| compound | symmetry | functional | remark | magnetic moment per atom [μ_B/atom] |
|---|---|---|---|---|
| Ni5Hg | Cmmm | PBEsol | doubtful | 0.36 |
| Ba2Fe3F10 | P21/c | r2SCAN+U | - | 0.00 |
| La6CoIr | R-3 | r²SCAN | - | 0.01 |
| rutile vanadium dioxide | P42/mnm | vdW-DF-cx | - | 0.33 |